compound	symmetry	method	remark	E − E(Imm2 ordering) [meV atom⁻¹]
ZrTi2Pd5	P4/mmm	HSE06	doubtful: it includes the strain energy of another functional's geometry	-5.038